First-principles data

At the r2SCAN meta-GGA level, MgCu2In2 (#59) shows a ħω_p (intraband, unscreened) of 7.06 eV, a minimum unscreened plasma energy over polarizations of 5.69 eV, a lowest bulk plasmon energy of 12.39 eV, a Q_LSP (−ε′/ε″) at 633 nm of 0.26, a solar absorptivity of the opaque material of 30 % and a T_lum (film thickness 10 nm) of 19 %.